orthorhombic indium(III) telluride (In2Te3) (Imm2, No. 44) | r2SCAN+rVV10 shifted to the HSE06 gap | refractive index for 589 nm light polarised parallel to the a-axis: 3.39 | b-axis refractive index at 589 nm: 3.61 | refractive index nc at 589 nm: 3.97
monoclinic MnTl2Cl4 (P21/m, No. 11) | r2SCAN+U+rVV10 shifted to the HSE06 gap | b-axis refractive index at 589 nm: 1.96 | refractive index at 589 nm for light polarized almost perpendicular to the bc plane: 1.99 | refractive index (589 nm, 4° from c): 2.04
Ac2UO6 (Immm) | r2SCAN shifted to the HSE06 gap | refractive index for 589 nm light polarised parallel to the a-axis: 2.36 | b-axis refractive index at 589 nm: 2.32 | refractive index nc at 589 nm: 2.34
monoclinic BP4S3Br3 (P21/m, No. 11) | r2SCAN+rVV10 shifted to the HSE06 gap | RI at 589 nm (vibration direction 6° from a): 2.24 | b-axis refractive index at 589 nm: 2.26 | 589 nm index of refraction with vibration direction nearly normal to (001): 2.42
triclinic C10H17NO5S (P-1, No. 2) | r2SCAN+rVV10 shifted to the HSE06 gap | RI at 589 nm (vibration direction 36° from a): 1.59 | principal refractive index at 589 nm (36° from b): 1.60 | principal refractive index at 589 nm (54° from b): 1.63
rhombohedral Bi2Se2S (R-3m, No. 166) | r2SCAN+rVV10 shifted to the HSE06 gap | refractive index at 589 nm (E ⊥ c): 5.38 | refractive index nc at 589 nm: 4.62
orthorhombic ZnCdS2 (Pna21, No. 33) | r2SCAN shifted to the HSE06 gap | refractive index for 589 nm light polarised parallel to the a-axis: 2.39 | b-axis refractive index at 589 nm: 2.41 | refractive index nc at 589 nm: 2.41
C12H18NiO4 (P-1) | r2SCAN+rVV10 shifted to the HSE06 gap | refractive index (589 nm, 39° from c): 1.53 | refractive index at 589 nm nearly normal to the ac plane: 1.83 | RI at 589 nm (vibration direction 40° from a): 1.88
orthorhombic BeCs2GeSe4 (Fddd, No. 70) | r2SCAN+rVV10 shifted to the HSE06 gap | refractive index for 589 nm light polarised parallel to the a-axis: 2.29 | b-axis refractive index at 589 nm: 2.12 | refractive index nc at 589 nm: 2.12
orthorhombic PuK2Cl5 (Pnma, No. 62) | r2SCAN+rVV10 shifted to the HSE06 gap | refractive index for 589 nm light polarised parallel to the a-axis: 1.71 | b-axis refractive index at 589 nm: 1.73 | refractive index nc at 589 nm: 1.71
LiTl2AgF8 (P-1) | r2SCAN shifted to the HSE06 gap | RI at 589 nm (vibration direction 33° from a): 1.44 | refractive index (589 nm, 47° from c): 1.71 | principal refractive index at 589 nm (40° from b): 1.81
tetragonal In2SrSe4 (I422, No. 97) | r2SCAN+rVV10 shifted to the HSE06 gap | refractive index at 589 nm (E ⊥ c): 2.65 | refractive index nc at 589 nm: 2.95